- YBiO₃ (space group R3c, rhombohedral), F_{O}: r²SCAN with HSE06 band edges (remark: further charges may be stable) N_unpaired (q = +1) 0.00, N_unpaired (q = 0) 1
- MnSO4 (space group Cmcm), at 300 K: r²SCAN+U phonon frequency at which cumulative κ_lat reaches 50% of the total 76 1/cm, phonon frequency at which cumulative κ_lat reaches 90% of the total 178 1/cm
- CuAsTe (space group Pnma): r²SCAN+rVV10 spectral width of the hyperbolic region 0.00 eV, CIELAB chroma 1, CIE L* 69, a* value 1, b* value 0.0, lowest plasma energy Ep over electric-field directions 1.76 eV
- Ca2Fe2O5 (space group Pnma): r²SCAN0 site-resolved spin magnetic moment of Fe 4.02 μB; vs experimental value: ordered moment 4.5 μB (for Fe, 4.2 K)
- Na3VCl6 (space group C2): HSE06 size of the largest magnetic moment inside any vanadium atomic sphere 1.77 μB
- MnNi2PdN (space group P4/mmm): r2SCAN elastic modulus c11 331 GPa, elastic modulus c12 143 GPa, elastic modulus c13 126 GPa, elastic modulus c33 320 GPa, elastic modulus c44 70.0 GPa, elastic modulus c66 76.8 GPa
- C₆H₅K₂NaO₇ (space group P1̄, triclinic), V_{O}, site 2i at 0.41 0.09 0.2: r²SCAN+rVV10 with HSE06 band edges (remark: further charges may be stable) N_unpaired (q = +2) 0.00, N_unpaired (q = +1) 1, N_unpaired (q = 0) 0.00
- In₂Ga₂P₃Sb (space group P1, triclinic), neutral V_{P} (next to 3 Ga and 1 In), 32-atom cell: HSE06 calculated width of the largest electronic gap close to EF 0.515 eV, calculated highest occupied to lowest unoccupied eigenvalue gap 0.000 eV
- TiNbMoCo (space group Imm2, orthorhombic), (010) slab, 8.5 Å film: r2SCAN vacuum work function 4.21 eV
- bcc Nb(110) covered by TaN(112̄0) (P6̄2m): r²SCAN+rVV10 minimum atom–atom distance between film and substrate 2.06 Å
- kappa-phase Zr₉Mo₄O₃: r2SCAN interband contribution to ε2 at 0.5 eV 65, interband contribution to ε2 at 0.75 eV 53, interband contribution to ε2 at 1 eV 42, interband contribution to ε2 at 1.25 eV 38, interband contribution to ε2 at 1.5 eV 33, interband contribution to ε2 at 2 eV 26
- Ba6Bi2AsN (space group P21/c): r²SCAN+rVV10 hull distance 80 meV per atom, crystal binding energy relative to isolated atoms 3.73 eV atom⁻¹, crystal density 5.67 g/cm^3, energy of formation including the spin-orbit interaction -1.093 eV atom⁻¹
- cubic ZnAl₂O₄(111) covered by tetragonal Sn(100): r²SCAN+rVV10 minimum atom–atom distance between film and substrate 2.20 Å
- Y₄In₅Ga₂ (space group P2/m, monoclinic): r2SCAN occupation n_4d per Y atom 2.1, occupied Y 4d band centre relative to EF -1.99 eV, occupation n_5s per In atom 1.1, occupied In 5s band centre relative to EF -5.55 eV, occupation n_5p per In atom 2.1, occupied In 5p band centre relative to EF -2.41 eV
- NiRhSi₂ (space group P4mm, tetragonal): r2SCAN R at λ = 450 nm 46 %, R at λ = 550 nm 50 %, R at λ = 633 nm 50 %, R at λ = 650 nm 49 %
- NbP₂Se₆ (space group P1, triclinic): r²SCAN+rVV10 and HSE06 (remark: signs depend on the cell's orientation) piezoelectric coefficient e31 0.02 C/m², piezoelectric coefficient e32 0.02 C/m², piezoelectric coefficient e33 0.00 C/m², piezoelectric coefficient e34 0.02 C/m², piezoelectric coefficient e35 0.00 C/m², piezoelectric coefficient e36 -0.06 C/m²